Computed values

With r²SCAN, we obtain for rhombohedral Mg3InGaO6 (R3m) a largest longitudinal piezoelectric stress constant of 0.54 C/m2, a maximum longitudinal piezoelectric coefficient d_33* of 3.3 pC/N, a maximum shear piezoelectric charge constant of 4.2 pC/N, an absolute value of the hydrostatic piezoelectric charge coefficient of 1.0 pC/N, a maximum longitudinal g coefficient of 38.7 mV m/N and a maximum k_t² of 1.5 %.
With r²SCAN, we obtain for α-sodium tetrathiophosphate a largest longitudinal piezoelectric stress constant of 0.38 C/m2, an absolute value of the hydrostatic piezoelectric charge coefficient of 0.0 pC/N and a maximum k_t² of 5.0 %.
With r²SCAN, we obtain for monoclinic Sr4LaO(BO3)3 (Cm) a largest longitudinal piezoelectric stress constant of 0.60 C/m2, a maximum longitudinal piezoelectric coefficient d_33* of 7.3 pC/N, a maximum shear piezoelectric charge constant of 14.0 pC/N, an absolute value of the hydrostatic piezoelectric charge coefficient of 2.0 pC/N, a maximum longitudinal g coefficient of 72.0 mV m/N and a maximum k_t² of 2.6 %.
Calculations on trigonal Y6ZnGe2S14 (P3) with r²SCAN yield a largest longitudinal piezoelectric stress constant of 1.98 C/m2, a maximum longitudinal piezoelectric coefficient d_33* of 84.2 pC/N, a maximum shear piezoelectric charge constant of 89.2 pC/N, an absolute value of the hydrostatic piezoelectric charge coefficient of 23.3 pC/N, a maximum longitudinal g coefficient of 238 mV m/N and a maximum k_t² of 26.4 %.
With r²SCAN+rVV10 and r²SCAN, we obtain for orthorhombic Ba2LaInSe5 (Cmc2_1) a largest longitudinal piezoelectric stress constant of 0.22 C/m2, a maximum longitudinal piezoelectric coefficient d_33* of 6.2 pC/N, a maximum shear piezoelectric charge constant of 13.5 pC/N, an absolute value of the hydrostatic piezoelectric charge coefficient of 2.4 pC/N, a maximum longitudinal g coefficient of 50.8 mV m/N and a maximum k_t² of 0.7 %.
Calculations on orthorhombic Ba2MgAsP (Cmc2_1) with r²SCAN+rVV10 and r²SCAN yield a largest longitudinal piezoelectric stress constant of 0.36 C/m2, a maximum longitudinal piezoelectric coefficient d_33* of 9.4 pC/N, a maximum shear piezoelectric charge constant of 18.8 pC/N, an absolute value of the hydrostatic piezoelectric charge coefficient of 0.2 pC/N, a maximum longitudinal g coefficient of 64.4 mV m/N and a maximum k_t² of 1.4 %.
With r²SCAN+U and HSE06, we obtain for tetragonal Li2VO(SO4)2 (I4cm) a largest longitudinal piezoelectric stress constant of 0.18 C/m2, a maximum longitudinal piezoelectric coefficient d_33* of 6.9 pC/N, a maximum shear piezoelectric charge constant of 17.2 pC/N, an absolute value of the hydrostatic piezoelectric charge coefficient of 1.0 pC/N, a maximum longitudinal g coefficient of 146 mV m/N and a maximum k_t² of 0.8 %.
With r²SCAN, we obtain for trigonal BaBAsO5 (P3_121) a largest longitudinal piezoelectric stress constant of 0.15 C/m2, a maximum longitudinal piezoelectric coefficient d_33* of 1.8 pC/N, a maximum shear piezoelectric charge constant of 4.3 pC/N, an absolute value of the hydrostatic piezoelectric charge coefficient of 0.0 pC/N, a maximum longitudinal g coefficient of 23.5 mV m/N and a maximum k_t² of 0.2 %.
Calculations on tetragonal Cu6NbVSe8 (P-42m) with r²SCAN yield a largest longitudinal piezoelectric stress constant of 0.14 C/m2, a maximum longitudinal piezoelectric coefficient d_33* of 3.4 pC/N, a maximum shear piezoelectric charge constant of 6.0 pC/N, an absolute value of the hydrostatic piezoelectric charge coefficient of 0.0 pC/N, a maximum longitudinal g coefficient of 50.0 mV m/N and a maximum k_t² of 0.4 %.
With r²SCAN+U and HSE06, we obtain for Mg3Fe2O7 (Cmc21) a largest longitudinal piezoelectric stress constant of 1.40 C/m2, a maximum longitudinal piezoelectric coefficient d_33* of 7.7 pC/N, a maximum shear piezoelectric charge constant of 14.8 pC/N, an absolute value of the hydrostatic piezoelectric charge coefficient of 2.5 pC/N, a maximum longitudinal g coefficient of 36.0 mV m/N and a maximum k_t² of 3.6 %.
With r²SCAN+U and HSE06, we obtain for tetragonal LiCaUF8 (I-4) a largest longitudinal piezoelectric stress constant of 0.18 C/m2, a maximum k_t² of 0.9 %, a maximum thickness-shear-mode (TSM) coupling coefficient k² of 7.5 %, a highest transverse thin-film piezoelectric coefficient e_31,f of 0.46 C/m2 and a maximum harvesting FOM (e_31,f)²/(ε_0ε_r) of 2.6 GPa.
With r²SCAN+rVV10 and r²SCAN, we obtain for orthorhombic MgCd2Se2S (Cmc2_1) a largest longitudinal piezoelectric stress constant of 0.41 C/m2, a maximum longitudinal piezoelectric coefficient d_33* of 9.1 pC/N, a maximum shear piezoelectric charge constant of 14.0 pC/N, an absolute value of the hydrostatic piezoelectric charge coefficient of 0.1 pC/N, a maximum longitudinal g coefficient of 110 mV m/N and a maximum k_t² of 2.5 %.
With r²SCAN+U and HSE06, we obtain for rhombohedral NiFeO3 (R3) a largest longitudinal piezoelectric stress constant of 0.41 C/m2, a maximum longitudinal piezoelectric coefficient d_33* of 2.2 pC/N, a maximum shear piezoelectric charge constant of 4.4 pC/N, an absolute value of the hydrostatic piezoelectric charge coefficient of 0.5 pC/N, a maximum longitudinal g coefficient of 15.9 mV m/N and a maximum k_t² of 0.4 %.
Calculations on rhombohedral NiTi3Sn2(PO4)6 (R3) with r²SCAN+U and HSE06 yield a largest longitudinal piezoelectric stress constant of 0.71 C/m2, a maximum longitudinal piezoelectric coefficient d_33* of 4.6 pC/N, a maximum shear piezoelectric charge constant of 5.3 pC/N, an absolute value of the hydrostatic piezoelectric charge coefficient of 9.1 pC/N, a maximum longitudinal g coefficient of 39.6 mV m/N and a maximum k_t² of 3.5 %.
With r²SCAN, we obtain for orthorhombic CsIO3 (caesium iodate) (Pmn2_1) a largest longitudinal piezoelectric stress constant of 0.72 C/m2, a maximum longitudinal piezoelectric coefficient d_33* of 23.9 pC/N, a maximum shear piezoelectric charge constant of 42.9 pC/N, an absolute value of the hydrostatic piezoelectric charge coefficient of 16.0 pC/N, a maximum longitudinal g coefficient of 323 mV m/N and a maximum k_t² of 19.6 %.
With r²SCAN and HSE06, we obtain for hexagonal La3MnInS7 (P6_3) a largest longitudinal piezoelectric stress constant of 1.52 C/m2, a maximum longitudinal piezoelectric coefficient d_33* of 38.5 pC/N, a maximum shear piezoelectric charge constant of 38.7 pC/N, an absolute value of the hydrostatic piezoelectric charge coefficient of 15.1 pC/N, a maximum longitudinal g coefficient of 156 mV m/N and a maximum k_t² of 16.0 %.
With r²SCAN, we obtain for YScO2S (P4mm) a largest longitudinal piezoelectric stress constant of 0.43 C/m2, a maximum longitudinal piezoelectric coefficient d_33* of 4.7 pC/N, a maximum shear piezoelectric charge constant of 10.4 pC/N, an absolute value of the hydrostatic piezoelectric charge coefficient of 2.5 pC/N, a maximum longitudinal g coefficient of 43.1 mV m/N and a maximum k_t² of 1.4 %.
Calculations on rhombohedral germanium(II) telluride with r²SCAN+rVV10 and r²SCAN yield a largest longitudinal piezoelectric stress constant of 2.75 C/m2, a maximum longitudinal piezoelectric coefficient d_33* of 78.8 pC/N, a maximum shear piezoelectric charge constant of 155 pC/N, an absolute value of the hydrostatic piezoelectric charge coefficient of 30.6 pC/N, a maximum longitudinal g coefficient of 120 mV m/N and a maximum k_t² of 17.3 %.
Calculations on triclinic Mn2FeGaO6 (P1) with r²SCAN+U and HSE06 yield a largest longitudinal piezoelectric stress constant of 1.48 C/m2, a maximum longitudinal piezoelectric coefficient d_33* of 12.1 pC/N, a maximum shear piezoelectric charge constant of 22.3 pC/N, an absolute value of the hydrostatic piezoelectric charge coefficient of 5.5 pC/N, a maximum longitudinal g coefficient of 70.4 mV m/N and a maximum k_t² of 6.0 %.
Calculations on trigonal SrNbAsO6 (P312) with r²SCAN yield a largest longitudinal piezoelectric stress constant of 0.22 C/m2, a maximum longitudinal piezoelectric coefficient d_33* of 3.1 pC/N, a maximum shear piezoelectric charge constant of 8.8 pC/N, an absolute value of the hydrostatic piezoelectric charge coefficient of 0.0 pC/N, a maximum longitudinal g coefficient of 20.8 mV m/N and a maximum k_t² of 0.1 %.
Calculations on orthorhombic La3CoO6 (Cmc2_1) with r²SCAN+U and HSE06 yield a largest longitudinal piezoelectric stress constant of 0.38 C/m2, a maximum longitudinal piezoelectric coefficient d_33* of 2.0 pC/N, a maximum shear piezoelectric charge constant of 2.8 pC/N, an absolute value of the hydrostatic piezoelectric charge coefficient of 3.4 pC/N, a maximum longitudinal g coefficient of 12.7 mV m/N and a maximum k_t² of 0.4 %.
With r²SCAN, we obtain for monoclinic Ag2In2GeS6 (Cc) a largest longitudinal piezoelectric stress constant of 0.41 C/m2, a maximum longitudinal piezoelectric coefficient d_33* of 9.8 pC/N, a maximum shear piezoelectric charge constant of 14.0 pC/N, an absolute value of the hydrostatic piezoelectric charge coefficient of 3.3 pC/N, a maximum longitudinal g coefficient of 102 mV m/N and a maximum k_t² of 3.1 %.
Calculations on Cu2Ga2SeS3 (C2) with r²SCAN yield a largest longitudinal piezoelectric stress constant of 0.10 C/m2, a maximum longitudinal piezoelectric coefficient d_33* of 0.8 pC/N, a maximum shear piezoelectric charge constant of 1.3 pC/N, an absolute value of the hydrostatic piezoelectric charge coefficient of 0.6 pC/N, a maximum longitudinal g coefficient of 9.3 mV m/N and a maximum k_t² of 0.1 %.
Calculations on trigonal Pb3Zn3WO6(PO4)2 (P321) with r²SCAN yield a largest longitudinal piezoelectric stress constant of 0.60 C/m2, a maximum longitudinal piezoelectric coefficient d_33* of 9.3 pC/N, a maximum shear piezoelectric charge constant of 18.7 pC/N, an absolute value of the hydrostatic piezoelectric charge coefficient of 0.0 pC/N, a maximum longitudinal g coefficient of 42.2 mV m/N and a maximum k_t² of 1.4 %.